{"formula": "Cu3NiO5", "sg": "C2/c", "xc": "r2SCAN+U", "conventional cell volume [Å³]": 736.6, "number of atoms in the cell": 72}
{"formula": "Rb2NiPt2S4", "sg": "Fmmm", "xc": "r2SCAN+rVV10", "conventional cell volume (Z = 4) [Å³]": 853.6}
{"formula": "K2TiRuO6", "sg": "Fm-3m", "xc": "PBEsol", "conventional cell volume (Z = 4) [Å³]": 461.5}
{"formula": "ZnAlSbSe", "sg": "R3m", "xc": "r2SCAN", "conventional cell volume (hexagonal axes, Z = 3) [Å³]": 314.8, "volume per atom [Å³]": 26.24}
{"formula": "GaAl7Sb4As4", "sg": "Pmm2", "xc": "r2SCAN", "conventional cell volume [Å³]": 416.7, "number of formula units Z": 1}
{"formula": "Ti3PdIn4", "sg": "P4/mmm", "xc": "r2SCAN", "conventional cell volume (8 atoms) [Å³]": 150.1}
{"formula": "C12H10CuIN6", "sg": "P-1", "xc": "r2SCAN+rVV10", "conventional cell volume (60 atoms) [Å³]": 627.6}
{"formula": "Ag8Li", "sg": "P-3m1", "xc": "PBEsol", "conventional cell volume [Å³]": 148.3, "number of atoms in the cell": 9}